First-principles data

- RbSr2NpO6 (space group P2_1/c, #14): r2SCAN+SOC bandgap (r2SCAN, SOC included) 1.10 eV
- Na2PdTe2 (space group Cmc2_1, #36): r2SCAN+SOC bandgap (r2SCAN, SOC included) 0.61 eV
- PtC2N2H8Cl2 (space group P-1): r2SCAN+SOC bandgap (r2SCAN, SOC included) 2.03 eV
- Rb3P2Br9 (space group P-3m1, #164): r2SCAN+SOC bandgap (r2SCAN, SOC included) 1.59 eV
- Li6NI2Br (space group I4/m): r2SCAN+SOC bandgap (r2SCAN, SOC included) 3.06 eV
- Ag2SiO3 (space group P2_12_12_1, #19): r2SCAN+SOC bandgap (r2SCAN, SOC included) 1.00 eV
- LiTl(SeO4)2 (space group C2/m, #12): r2SCAN+SOC bandgap (r2SCAN, SOC included) 2.06 eV
- BaIn4Te7 (space group Pmn2_1, #31): r2SCAN+SOC bandgap (r2SCAN, SOC included) 1.06 eV
- Cs3Mg2PaS6 (space group C2/m, #12): r2SCAN+SOC bandgap (r2SCAN, SOC included) 2.20 eV
- C4H4Br2O2 (space group Pbca, #61): r2SCAN+SOC bandgap (r2SCAN, SOC included) 1.95 eV
- LiPb2B5O10 (space group P2_1/m, #11): r2SCAN+SOC bandgap (r2SCAN, SOC included) 3.56 eV
- CsCl3 (space group R-3m, #166): r2SCAN+SOC bandgap (r2SCAN, SOC included) 2.78 eV
- CaGaIO6 (space group P-31c, #163): r2SCAN+SOC bandgap (r2SCAN, SOC included) 3.51 eV
- AuInCl4 (space group I-4): r2SCAN+SOC bandgap (r2SCAN, SOC included) 1.68 eV
- C12H13NOS (space group P2_1, #4): r2SCAN+SOC bandgap (r2SCAN, SOC included) 2.92 eV
- C13H23ClO (space group P2_1, #4): r2SCAN+SOC bandgap (r2SCAN, SOC included) 5.04 eV